Simulation summary

crystal	space group	functional	remark	result
PrZn5	P6/mmm	r2SCAN	-	unit cell volume 104.6 Å³; number of atoms in the cell 6; volume per atom 17.43 Å³
K2MgCoH6	P-3m1, no. 164	vdW-DF3-opt1	-	unit cell volume (Z = 1) 132.4 Å³; volume per atom 13.24 Å³
Ta2Zr2VN5	P-6m2, no. 187	PET-OMat-S (machine-learned potential)	-	unit cell volume 110.2 Å³; number of atoms in the cell 10
BaLa2O4	Fd-3m, no. 227	r2SCAN+D3(BJ)-ATM	-	unit cell volume (Z = 8) 1147 Å³; volume per atom 20.49 Å³
cubic perovskite SnTiO3	-	PBE	-	unit cell volume (Z = 1) 61.38 Å³; volume per atom 12.28 Å³
Hf6Zn4InPb	I4/mmm, no. 139	HSE12s	-	unit cell volume 472.3 Å³; number of atoms in the cell 24
cubic yttrium oxide	Ia-3, no. 206	r2SCAN+U	-	unit cell volume 1194 Å³; number of atoms in the cell 80
GeSe	P63/mmc	rev-vdW-DF2	-	unit cell volume 91.80 Å³; number of formula units Z 2; volume per atom 22.95 Å³
Ag2Al2SO3	C2, no. 5	r2SCAN	-	unit cell volume 232.7 Å³; number of formula units Z 2; volume per atom 14.55 Å³
Mn4IrSi3N8	P-4, no. 81	r2SCAN	-	unit cell volume 174.2 Å³; number of formula units Z 1
AgCuAl2Te4	I-4	r2SCAN	-	unit cell volume (Z = 2) 464.2 Å³
gallium(III) telluride	R-3m, no. 166	r2SCAN+rVV10	-	unit cell volume (hexagonal axes) 398.6 Å³; number of formula units Z 3
CrNbCSi	R3m	PET-OMat-S (machine-learned potential)	-	unit cell volume (hexagonal axes) 152.0 Å³; number of atoms in the cell 12; volume per atom 12.67 Å³
Magnéli phase V5O9	P-1	BEEF-vdW	-	unit cell volume (28 atoms) 288.7 Å³
cadmium aluminate	P-42m, no. 111	HSE06	-	unit cell volume 91.72 Å³; number of formula units Z 1
rhombohedral BaTiO3	R3m	rigid-ion Morse (force field)	doubtful	unit cell volume (hexagonal axes) 192.4 Å³; number of atoms in the cell 15
Ga9SnBi2	P4/mmm, no. 123	PBEsol	-	unit cell volume 256.3 Å³; number of atoms in the cell 12
IrPt3Rh4	R-3m	MACE-MPA-0 (machine-learned potential)	-	unit cell volume (hexagonal axes, 24 atoms) 352.1 Å³
tin disulfide	Fd-3m, no. 227	HSE06	-	unit cell volume (Z = 16) 1133 Å³
Hf2ZrTa3Cu2	I4mm, no. 107	BEEF-vdW	-	unit cell volume 295.8 Å³; number of formula units Z 2
rutile SnO2	P42/mnm	PBE+D3	-	unit cell volume (Z = 2) 75.97 Å³
BaAl2TiO6	P4/mmm, no. 123	PBEsol	-	unit cell volume 103.2 Å³; number of atoms in the cell 10
Cd2SeTe	P3m1, no. 156	r2SCAN	-	unit cell volume 128.0 Å³; number of formula units Z 1; volume per atom 31.99 Å³
Al5NP4	Imm2	PET-MAD-S 1.6 (machine-learned potential)	-	unit cell volume 361.8 Å³; number of atoms in the cell 20